DFT results

CaSr3F8 in No. 221 by PET-OMAD-S (machine-learned potential) -> cell volume V 182.8 Å³, number of formula units Z 1
Pb2OF5 in No. 12 by DFT (LDA) -> cell volume V (32 atoms) 482.6 Å³
Ga4PAs3 in No. 115 by PET-OMAD-S (machine-learned potential) -> cell volume V 176.2 Å³, number of formula units Z 1
HfLa2SrO6 in No. 148 by DFT (r2SCAN) -> cell volume V (hexagonal axes, 30 atoms) 473.9 Å³, volume per atom 15.80 Å³
KLaTi2O6 in P4/mmm by PET-MAD-S 1.6 (machine-learned potential) -> cell volume V 119.1 Å³, number of formula units Z 1, volume per atom 11.91 Å³
Ba5Sb3As in No. 193 by DFT (r2SCAN) -> cell volume V 729.0 Å³, number of atoms in the cell 18
Sn4Pt2Ba3 in No. 12 by DFT (r2SCAN) -> cell volume V (18 atoms) 556.6 Å³, volume per atom 30.92 Å³
Sc2TeSe in No. 194 by DFT (r2SCAN) -> cell volume V 180.6 Å³, number of atoms in the cell 8
FeRh4ZnPb2 in P4/mmm by DFT (r2SCAN) -> cell volume V (8 atoms) 125.9 Å³
AgMg5 in I4/mcm by HSEsol -> cell volume V 536.1 Å³, number of formula units Z 4
La4Au3Ge in Pmm2 by mBEEF -> cell volume V 217.2 Å³, number of formula units Z 1
In3Ga2N4As in R3m by DFT (PBE) -> cell volume V (hexagonal axes, Z = 3) 497.5 Å³, volume per atom 16.58 Å³